{"compound": "Ba4BiAsO", "space_group": "I4mm", "system": "electrons", "method": "HSE06+SOC", "S (300 K, doping 1e+18 cm⁻³) [uV/K]": -337, "S (300 K, doping 1e+19 cm⁻³) [uV/K]": -156, "S (300 K, doping 1e+20 cm⁻³) [uV/K]": -50}